r2SCAN+rVV10 predicts that a (1 0 1)-oriented tetragonal ordered In0.75Al0.25Sb surface [I-42m, No. 121] (half a plane of In termination above Sb) has a tensile surface stress averaged over directions of 1.7 N/m.
DFT-r2SCAN predicts that tetragonal Y2Pt4ZnGe3 [P-4m2, No. 115] has an interband ε2 (0.5 eV) of 71, an interband ε2 (0.75 eV) of 41, an interband ε2 (1 eV) of 27, an interband ε2 (1.25 eV) of 19, an interband ε2 (1.5 eV) of 17 and an interband ε2 (2 eV) of 10.
DFT-PBEsol gives tetragonal Rh3Co5 [I-4m2, No. 119] a formation energy of 0.07 eV per atom.
r2SCAN+rVV10 predicts that orthorhombic C4H4Li2O6 [C2221, No. 20] has a nearest neighbours (H–O) of 0.99 Å, a nearest neighbours (H–C) of 1.10 Å, a nearest neighbours (C–O) of 1.26 Å and a nearest neighbours (Li–O) of 1.90 Å.
r2SCAN+U+rVV10 predicts that triclinic Ni4ScSb3O12 [P1, No. 1] has a density of 6.39 g/cm³ and an energy above competing phases of 107 meV/atom.
DFT-r2SCAN predicts that a random solid solution of GdTa0.75Nb0.25O4 [C2/c, No. 15] has a mean nearest neighbour distances (Ta–O) of 1.90 Å and a mean nearest neighbour distances (Nb–O) of 1.89 Å.
M06-SX predicts that Ge substituting for Al (Ge_Al) (next to 8 Al and 4 V) in tetragonal TaVAl6 [P4/mmm, No. 123] (4.17% Ge) has a density of states within about 0.4 eV of the Fermi level of 0.107 states/eV per atom.
DFT-r2SCAN gives tetragonal Ba2Ir4Sn3Sb [P-4m2, No. 115] a shear modulus of 35.1 GPa, a Young's modulus of 95.0 GPa, a Poisson ratio of 0.35, a density of 10.9 g/cm³, a hydrostatic bulk modulus of 108 GPa and a universal anisotropy index of 0.17.